First-principles data

According to DFT (PBEsol), orthorhombic As1 Br1 Ca1 Mg1 (Pmm2, orthorhombic) has a directional harmonic mean hole mass ⟨1/m$_h$*⟩⁻¹ of 1.900 m_e, a G$_{VRH}$ of 4.69 GPa, a polycrystalline Young's modulus (Hill) of 13.13 GPa, a Poisson's ratio from the Hill-averaged bulk and shear moduli of 0.399 and a polycrystalline longitudinal elastic wave velocity v$_l$ of 3.110 km/s.
At the rSCAN level, calcite (CaCO$_3$) shows a directional harmonic mean hole mass ⟨1/m$_h$*⟩⁻¹ of 2.622 m_e.
According to PBE+D3(BJ), orthorhombic Cd1 F1 H3 Hg1 (Amm2, orthorhombic) has a directional harmonic mean hole mass ⟨1/m$_h$*⟩⁻¹ of 0.482 m_e.
According to DFT (PBEsol), tetragonal Al2 La1 Lu1 O6 (I$\bar{4}$2m, tetragonal) has a directional harmonic mean hole mass ⟨1/m$_h$*⟩⁻¹ of 1.071 m_e.